Ca2PtBi (P4/mmm, tetragonal) by r2SCAN+rVV10 → volume of the conventional unit cell (4 atoms) 100.0 Å³, volume per atom 25.01 Å³
CsTl4F5 (I4, tetragonal) by HSEsol → volume of the conventional unit cell 456.0 Å³, number of atoms in the cell 20
ZnTiN2 (P3m1) by r2SCAN → volume of the conventional unit cell (Z = 1) 42.52 Å³
PtNi5 (P4/mmm, tetragonal) by MACE-MPA-0 (machine-learned potential) → volume of the conventional unit cell 71.20 Å³, number of atoms in the cell 6
Al3PSe3 (Pc, monoclinic) by HSE06 → volume of the conventional unit cell 331.7 Å³, number of atoms in the cell 14
BaCa7N4 (P2_1/m, monoclinic) by LDA → volume of the conventional unit cell 538.6 Å³, number of formula units Z 2
Ca3Ag2AuPSb2 (Amm2, orthorhombic) by r2SCAN → volume of the conventional unit cell 418.2 Å³, number of formula units Z 2, volume per atom 23.24 Å³
Ta2CSi (Pmc2_1, orthorhombic) by LDA → volume of the conventional unit cell (8 atoms) 107.5 Å³
LaIn2BiTe2S2 (P2/m) by PBEsol → volume of the conventional unit cell 248.3 Å³, number of atoms in the cell 8, volume per atom 31.04 Å³
RbInS2 (C2/c) by r2SCAN+rVV10 → volume of the conventional unit cell (64 atoms) 1884 Å³, volume per atom 29.43 Å³
Zr3Au2Ga (P4/mmm) by PET-OMat-S (machine-learned potential) → volume of the conventional unit cell (Z = 1) 116.3 Å³
MgZn5Se4Te2 (P31m, trigonal) by PBEsol → volume of the conventional unit cell (Z = 1) 297.7 Å³
chalcopyrite AgInSe2 (I-42d) by PBEsol → volume of the conventional unit cell 436.2 Å³, number of formula units Z 4
half-Heusler VCoSb by r2SCAN → volume of the conventional unit cell 196.3 Å³, number of formula units Z 4
cubic Cr3B7O13Br boracite by r2SCAN+U → volume of the conventional unit cell 1789 Å³, number of formula units Z 8
B2 RhAl (Pm-3m) by PBE → volume of the conventional unit cell 27.02 Å³, number of formula units Z 1